With HSE06, we obtain for an Al monovacancy in GaAl7O12 (R-3) (site 18f at 0.0 0.5 0.15) a ZPL of the conduction-band-to-defect transition (initial charge state -2) of 5.05 eV, a lattice relaxation energy for electron capture by the -2 charge state of 1.48 eV, a mean phonon energy ħω for electron capture at q = -2 of 80 meV, a lower-bound Huang-Rhys factor for capture of an electron by the defect with charge -2 of 18.6, a classical electron capture barrier ΔEb (initial charge -2) of 2.14 eV and a free-to-bound emission peak (radiative electron capture, initial q = -2) of 3.57 eV.

Calculations on a native In interstitial in orthorhombic lanthanum indate (Pnma) with r2SCAN with HSE06 band edges (remark: further charges may be stable) yield a ZPL (h⁺ capture at q = +1) of 2.77 eV, a lattice reorganization energy λ (h⁺ capture, initial q = +1) of 1.05 eV, an average phonon energy ⟨ħω⟩ for hole trapping at a defect of charge +1 of 46 meV, a classical NMP hole-capture barrier (initial charge state +1) of 0.71 eV, a luminescence band maximum for radiative capture of a hole by the defect with charge +1 of 1.73 eV and an emission linewidth at 300 K for hole capture by the +1 charge state of 0.61 eV.

Calculations on substitutional Al on the Si site in orthorhombic barium metasilicate with r2SCAN with HSE06 band edges yield a ZPL of the conduction-band-to-defect transition (initial charge state 0) of 4.94 eV, a lattice relaxation energy for electron capture by the 0 charge state of 1.59 eV, a mean phonon energy ħω for electron capture at q = 0 of 50 meV, a free-to-bound emission peak (radiative electron capture, initial q = 0) of 3.35 eV and a free-to-bound emission linewidth at 300 K (electron capture in charge state 0) of 0.77 eV.

With r2SCAN with HSE06 band edges, we obtain for substitutional Sn on the Bi site in Bi2Mg4O9 (P-3c1) (remark: further charges may be stable) a ZPL of the conduction-band-to-defect transition (initial charge state 0) of 1.60 eV, a lattice relaxation energy for electron capture by the 0 charge state of 0.77 eV, a mean phonon energy ħω for electron capture at q = 0 of 52 meV, a lower-bound Huang-Rhys factor for capture of an electron by the defect with charge 0 of 14.9, a classical electron capture barrier ΔEb (initial charge 0) of 0.23 eV and a free-to-bound emission peak (radiative electron capture, initial q = 0) of 0.84 eV.

With HSE06, we obtain for substitutional Cd on the B site in h-boron nitride a ZPL of the conduction-band-to-defect transition (initial charge state 0) of 3.07 eV, a lattice relaxation energy for electron capture by the 0 charge state of 0.53 eV, a mean phonon energy ħω for electron capture at q = 0 of 132 meV, a classical electron capture barrier ΔEb (initial charge 0) of 3.09 eV, a free-to-bound emission peak (radiative electron capture, initial q = 0) of 2.55 eV and a free-to-bound emission linewidth at 300 K (electron capture in charge state 0) of 0.62 eV.

Calculations on a native Sr interstitial in Sr4Nb2O9 (P63/m) with r2SCAN with HSE06 band edges (remark: further charges may be stable) yield a ZPL (h⁺ capture at q = +1) of 3.34 eV, a lattice reorganization energy λ (h⁺ capture, initial q = +1) of 1.04 eV, an average phonon energy ⟨ħω⟩ for hole trapping at a defect of charge +1 of 66 meV, a lower-bound Huang-Rhys factor for capture of a hole by the defect with charge +1 of 15.8, a classical NMP hole-capture barrier (initial charge state +1) of 1.26 eV and a luminescence band maximum for radiative capture of a hole by the defect with charge +1 of 2.29 eV.

With r2SCAN with HSE06 band edges, we obtain for substitutional F on the Se site in Cu3NbSe2S2 (Cmm2) a ZPL (h⁺ capture at q = 0) of 1.52 eV, a lattice reorganization energy λ (h⁺ capture, initial q = 0) of 0.27 eV, an average phonon energy ⟨ħω⟩ for hole trapping at a defect of charge 0 of 28 meV, a lower-bound Huang-Rhys factor for capture of a hole by the defect with charge 0 of 9.6, a classical NMP hole-capture barrier (initial charge state 0) of 1.45 eV and a luminescence band maximum for radiative capture of a hole by the defect with charge 0 of 1.25 eV.

Calculations on substitutional S on the O site in alpha-vanadium pentoxide (Pmmn) (site 4e at 0.25 0.1 0.49) with r2SCAN+rVV10 with HSE06 band edges (remark: further charges may be stable) yield a ZPL (h⁺ capture at q = +2) of 2.00 eV, a lattice reorganization energy λ (h⁺ capture, initial q = +2) of 0.90 eV, an average phonon energy ⟨ħω⟩ for hole trapping at a defect of charge +2 of 68 meV, a lower-bound Huang-Rhys factor for capture of a hole by the defect with charge +2 of 13.2, a classical NMP hole-capture barrier (initial charge state +2) of 0.34 eV and a luminescence band maximum for radiative capture of a hole by the defect with charge +2 of 1.10 eV.

With r2SCAN+rVV10 with HSE06 band edges, we obtain for a substitutional Cl dopant in trigonal selenium a ZPL (h⁺ capture at q = -1) of 0.85 eV.

Calculations on substitutional Zr on the Y site in RbYS2 (R-3m) with r2SCAN+rVV10 with HSE06 band edges (remark: further charges may be stable) yield a ZPL (h⁺ capture at q = 0) of 2.51 eV, a lattice reorganization energy λ (h⁺ capture, initial q = 0) of 0.37 eV, an average phonon energy ⟨ħω⟩ for hole trapping at a defect of charge 0 of 35 meV, a lower-bound Huang-Rhys factor for capture of a hole by the defect with charge 0 of 10.6, a classical NMP hole-capture barrier (initial charge state 0) of 3.12 eV and a luminescence band maximum for radiative capture of a hole by the defect with charge 0 of 2.14 eV.

Calculations on substitutional Fe on the Y site in YBiO3 (Pnma) with r2SCAN with HSE06 band edges (remark: further charges may be stable) yield a ZPL (h⁺ capture at q = -1) of 2.12 eV, a lattice reorganization energy λ (h⁺ capture, initial q = -1) of 0.80 eV, an average phonon energy ⟨ħω⟩ for hole trapping at a defect of charge -1 of 52 meV, a luminescence band maximum for radiative capture of a hole by the defect with charge -1 of 1.32 eV and an emission linewidth at 300 K for hole capture by the -1 charge state of 0.55 eV.

Calculations on a F monovacancy in ZnPtF6 (R-3) with r2SCAN with HSE06 band edges yield a ZPL of the conduction-band-to-defect transition (initial charge state +1) of 3.17 eV, a lattice relaxation energy for electron capture by the +1 charge state of 0.95 eV, a mean phonon energy ħω for electron capture at q = +1 of 71 meV, a lower-bound Huang-Rhys factor for capture of an electron by the defect with charge +1 of 13.2, a classical electron capture barrier ΔEb (initial charge +1) of 1.30 eV and a free-to-bound emission peak (radiative electron capture, initial q = +1) of 2.22 eV.

Calculations on a P monovacancy in InAlP2 (P-4m2) with DD-RSH-CAM yield a ZPL (h⁺ capture at q = 0) of 1.58 eV, a lattice reorganization energy λ (h⁺ capture, initial q = 0) of 0.32 eV, an average phonon energy ⟨ħω⟩ for hole trapping at a defect of charge 0 of 26 meV, a lower-bound Huang-Rhys factor for capture of a hole by the defect with charge 0 of 12.3, a classical NMP hole-capture barrier (initial charge state 0) of 1.22 eV and a luminescence band maximum for radiative capture of a hole by the defect with charge 0 of 1.26 eV.

With r2SCAN+rVV10 with HSE06 band edges, we obtain for substitutional F on the Se site in GeSeS (P21/c) a ZPL (h⁺ capture at q = -1) of 1.36 eV, a lattice reorganization energy λ (h⁺ capture, initial q = -1) of 0.52 eV, an average phonon energy ⟨ħω⟩ for hole trapping at a defect of charge -1 of 23 meV, a lower-bound Huang-Rhys factor for capture of a hole by the defect with charge -1 of 22.9, a classical NMP hole-capture barrier (initial charge state -1) of 0.33 eV and a luminescence band maximum for radiative capture of a hole by the defect with charge -1 of 0.84 eV.

Calculations on substitutional Zn on the Si site in beta-silicon nitride (P63/m) with r2SCAN with HSE06 band edges (remark: further charges may be stable) yield a ZPL of the conduction-band-to-defect transition (initial charge state -1) of 4.04 eV, a lattice relaxation energy for electron capture by the -1 charge state of 0.75 eV, a mean phonon energy ħω for electron capture at q = -1 of 95 meV, a lower-bound Huang-Rhys factor for capture of an electron by the defect with charge -1 of 7.9, a classical electron capture barrier ΔEb (initial charge -1) of 3.61 eV and a free-to-bound emission peak (radiative electron capture, initial q = -1) of 3.29 eV.

Calculations on substitutional Ag on the Hg site in Hg2P2O7·2H2O (P-1) (site 2i at 0.19 0.23 0.02) with r2SCAN with HSE06 band edges yield a ZPL (h⁺ capture at q = -1) of 1.93 eV.

With r2SCAN with HSE06 band edges, we obtain for substitutional Mg on the Nd site in PbFCl-type NdSF (remark: further charges may be stable) a ZPL of the conduction-band-to-defect transition (initial charge state 0) of 1.74 eV, a lattice relaxation energy for electron capture by the 0 charge state of 0.74 eV, a mean phonon energy ħω for electron capture at q = 0 of 28 meV, a lower-bound Huang-Rhys factor for capture of an electron by the defect with charge 0 of 26.7, a classical electron capture barrier ΔEb (initial charge 0) of 0.33 eV and a free-to-bound emission peak (radiative electron capture, initial q = 0) of 0.99 eV.

With r2SCAN with HSE06 band edges, we obtain for substitutional F on the O site in CaCu2O4 (I41/a) a ZPL (h⁺ capture at q = 0) of 1.58 eV, a lattice reorganization energy λ (h⁺ capture, initial q = 0) of 0.11 eV, a luminescence band maximum for radiative capture of a hole by the defect with charge 0 of 1.47 eV and an emission linewidth at 300 K for hole capture by the 0 charge state of 0.18 eV.

With r2SCAN with HSE06 band edges, we obtain for a native H interstitial in Cs3B6H12Se4Br (P63mc) a ZPL of the conduction-band-to-defect transition (initial charge state 0) of 3.45 eV, a lattice relaxation energy for electron capture by the 0 charge state of 1.25 eV, a mean phonon energy ħω for electron capture at q = 0 of 134 meV, a classical electron capture barrier ΔEb (initial charge 0) of 0.96 eV, a free-to-bound emission peak (radiative electron capture, initial q = 0) of 2.19 eV and a free-to-bound emission linewidth at 300 K (electron capture in charge state 0) of 0.97 eV.

Calculations on an O monovacancy in Ba2SrSeO6 (Fm-3m) with r2SCAN with HSE06 band edges (remark: further charges may be stable) yield a ZPL (h⁺ capture at q = 0) of 2.31 eV and an average phonon energy ⟨ħω⟩ for hole trapping at a defect of charge 0 of 54 meV.

Calculations on Ge vacancy in Ag2BeGeSe4 (I-4) with r2SCAN with HSE06 band edges (remark: further charges may be stable) yield a ZPL of the conduction-band-to-defect transition (initial charge state +1) of 1.16 eV, a lattice relaxation energy for electron capture by the +1 charge state of 0.35 eV, a mean phonon energy ħω for electron capture at q = +1 of 25 meV, a classical electron capture barrier ΔEb (initial charge +1) of 0.46 eV, a free-to-bound emission peak (radiative electron capture, initial q = +1) of 0.81 eV and a free-to-bound emission linewidth at 300 K (electron capture in charge state +1) of 0.33 eV.

Calculations on a Cd antisite on the P site in cadmium silicon phosphide chalcopyrite with DD-RSH-CAM (remark: further charges may be stable) yield a ZPL (h⁺ capture at q = 0) of 1.36 eV, a lattice reorganization energy λ (h⁺ capture, initial q = 0) of 0.23 eV, an average phonon energy ⟨ħω⟩ for hole trapping at a defect of charge 0 of 28 meV, a lower-bound Huang-Rhys factor for capture of a hole by the defect with charge 0 of 8.2, a classical NMP hole-capture barrier (initial charge state 0) of 1.41 eV and a luminescence band maximum for radiative capture of a hole by the defect with charge 0 of 1.14 eV.

With r2SCAN+rVV10 with HSE06 band edges, we obtain for a Te antisite on the Zn site in Zn3BeTe4 (I-42m) (site 2a at 0 0 0) a ZPL (h⁺ capture at q = -1) of 1.45 eV, a lattice reorganization energy λ (h⁺ capture, initial q = -1) of 0.71 eV, an average phonon energy ⟨ħω⟩ for hole trapping at a defect of charge -1 of 12 meV, a lower-bound Huang-Rhys factor for capture of a hole by the defect with charge -1 of 60.2, a classical NMP hole-capture barrier (initial charge state -1) of 0.19 eV and a luminescence band maximum for radiative capture of a hole by the defect with charge -1 of 0.74 eV.

Calculations on a Se antisite on the Mo site in molybdenum sulfide selenide (P-3m1) with r2SCAN+rVV10 with HSE06 band edges (remark: further charges may be stable) yield a ZPL of the conduction-band-to-defect transition (initial charge state 0) of 0.68 eV, a lattice relaxation energy for electron capture by the 0 charge state of 0.07 eV, a free-to-bound emission peak (radiative electron capture, initial q = 0) of 0.61 eV and a free-to-bound emission linewidth at 300 K (electron capture in charge state 0) of 0.14 eV.

Calculations on substitutional Y on the Sb site in orthorhombic antimony selenide (site 4c at 0.03 0.25 0.17) with r2SCAN+rVV10 with HSE06 band edges (remark: further charges may be stable) yield a ZPL of the conduction-band-to-defect transition (initial charge state +2) of 0.90 eV.

Calculations on Mn on Mg's site in Sr2MgMoO6 (I4/m) with r2SCAN with HSE06 band edges yield a ZPL of the conduction-band-to-defect transition (initial charge state +3) of 2.69 eV, a lattice relaxation energy for electron capture by the +3 charge state of 0.52 eV, a mean phonon energy ħω for electron capture at q = +3 of 70 meV, a lower-bound Huang-Rhys factor for capture of an electron by the defect with charge +3 of 7.3, a classical electron capture barrier ΔEb (initial charge +3) of 2.29 eV and a free-to-bound emission peak (radiative electron capture, initial q = +3) of 2.17 eV.

With r2SCAN with HSE06 band edges, we obtain for a La antisite on the Pd site in La2Pd2O5 (P42/m) (remark: further charges may be stable) a ZPL (h⁺ capture at q = 0) of 2.08 eV, a lattice reorganization energy λ (h⁺ capture, initial q = 0) of 1.17 eV, a luminescence band maximum for radiative capture of a hole by the defect with charge 0 of 0.92 eV and an emission linewidth at 300 K for hole capture by the 0 charge state of 0.59 eV.

With HSE06, we obtain for interstitial Hf in HfSiO4 (I41/amd) a ZPL of the conduction-band-to-defect transition (initial charge state +4) of 4.01 eV, a mean phonon energy ħω for electron capture at q = +4 of 55 meV and a free-to-bound emission linewidth at 300 K (electron capture in charge state +4) of 0.78 eV.

With r2SCAN with HSE06 band edges, we obtain for substitutional Gd on the Mg site in MgAl2TiO6 (R3) (remark: further charges may be stable) a ZPL (h⁺ capture at q = 0) of 4.07 eV, a lattice reorganization energy λ (h⁺ capture, initial q = 0) of 0.96 eV, an average phonon energy ⟨ħω⟩ for hole trapping at a defect of charge 0 of 80 meV, a lower-bound Huang-Rhys factor for capture of a hole by the defect with charge 0 of 12.0, a classical NMP hole-capture barrier (initial charge state 0) of 2.53 eV and a luminescence band maximum for radiative capture of a hole by the defect with charge 0 of 3.11 eV.

With r2SCAN+rVV10 with HSE06 band edges, we obtain for substitutional Zr on the Ac site in CaAcAgTe3 (P21/m) a ZPL (h⁺ capture at q = 0) of 1.09 eV, a lattice reorganization energy λ (h⁺ capture, initial q = 0) of 0.26 eV, an average phonon energy ⟨ħω⟩ for hole trapping at a defect of charge 0 of 14 meV, a lower-bound Huang-Rhys factor for capture of a hole by the defect with charge 0 of 18.0, a classical NMP hole-capture barrier (initial charge state 0) of 0.67 eV and a luminescence band maximum for radiative capture of a hole by the defect with charge 0 of 0.83 eV.

Calculations on substitutional F on the O site in zircon-type yttrium orthovanadate with HSE06 (remark: further charges may be stable) yield a ZPL (h⁺ capture at q = 0) of 3.09 eV, a lattice reorganization energy λ (h⁺ capture, initial q = 0) of 1.25 eV, an average phonon energy ⟨ħω⟩ for hole trapping at a defect of charge 0 of 83 meV, a lower-bound Huang-Rhys factor for capture of a hole by the defect with charge 0 of 15.1 and a luminescence band maximum for radiative capture of a hole by the defect with charge 0 of 1.83 eV.

With r2SCAN+rVV10 with HSE06 band edges, we obtain for an As monovacancy in K2GeAs2 (Ibam) a ZPL (h⁺ capture at q = -1) of 0.86 eV, a lattice reorganization energy λ (h⁺ capture, initial q = -1) of 0.26 eV, an average phonon energy ⟨ħω⟩ for hole trapping at a defect of charge -1 of 19 meV, a lower-bound Huang-Rhys factor for capture of a hole by the defect with charge -1 of 13.5, a classical NMP hole-capture barrier (initial charge state -1) of 0.34 eV and a luminescence band maximum for radiative capture of a hole by the defect with charge -1 of 0.60 eV.